With r²SCAN, we obtain for BeCdGe2As4 (space group I-4) a mean static permittivity of 14.7, a mean polar phonon of 32 meV and a mean phonon of 25 meV.
With r²SCAN, we obtain for BaSr2O3 (space group P-3m1) a mean static permittivity of 24.6, a mean polar phonon of 54 meV and a mean phonon of 25 meV.
Calculations on Ca2Ta2O7 (space group Fd-3m) with r²SCAN yield a mean static permittivity of 50.8, a mean polar phonon of 78 meV and a mean phonon of 43 meV. In the lab, Ca2Ta2O7 (monoclinic weberite polytype) shows a static permittivity of 22.6 (ceramic, microwave frequency, corrected for porosity).